Crystal; Symmetry; Method; Result
Rb31BaAcTi7O32; P1, #1; r2SCANh; "cell volume 1572 Å³; number of atoms in the cell 72"
Heusler MnCo2Sb; Fm-3m; PBEsol; cell volume (16 atoms) 208.4 Å³
GaIn3N4; P-43m; AM05; "cell volume 115.1 Å³; number of atoms in the cell 8; volume per atom 14.39 Å³"
LaFe2C2; I4/mmm, #139; PBEsol; "cell volume (10 atoms) 120.1 Å³; volume per atom 12.01 Å³"
MoPd4; I4/mmm, #139; HSE06; cell volume (10 atoms) 148.7 Å³
ScHfIr2; Cmmm, #65; PET-OMat-S (machine-learned potential); "cell volume (Z = 2) 138.7 Å³; volume per atom 17.33 Å³"
tetragonal KN3; I4/mcm, #140; PBE0; "cell volume 271.7 Å³; number of atoms in the cell 16; volume per atom 16.98 Å³"
WNi4; I4/m; AM05; cell volume (Z = 2) 111.7 Å³